Calculated properties

With r2SCAN meta-GGA, we obtain for Ba3NiSn4 (Pmmn, no. 59) a principal component of the electric field gradient at the nickel site of 2.57 ×10²¹ V/m², a ηQ(Ni) of 0.78, a magnitude of the Ni quadrupole coupling constant of 10.1 MHz and a highest-frequency Ni NQR line of 5.53 MHz.
With r2SCAN meta-GGA, we obtain for Al4Mn3Ni (P4/mmm, no. 123) an average net Bader charge per Mn atom of -0.53 e, an average net Bader charge per Ni atom of -2.00 e and an average net Bader charge per Al atom of 0.90 e.